First-principles data

Q: What does DFT-PBEsol give for UGeSe (I4/mmm)?
A: The cell volume (12 atoms) is 244.9 Å³.

Q: What does PET-OMAD-S (machine-learned potential) give for rhombohedral Ti2Pt2GePb (R3m)?
A: The cell volume (hexagonal axes) is 339.1 Å³ and the number of formula units Z is 3.

Task: estimate the DFT-PBEsol result for tetragonal Mn3AgN (P-4m2).
Answer: cell volume 57.71 Å³ and number of atoms in the cell 5

Task: estimate the r2SCAN+U result for Pb2MnTeO6 (C2/m).
Answer: cell volume 266.8 Å³ and number of formula units Z 2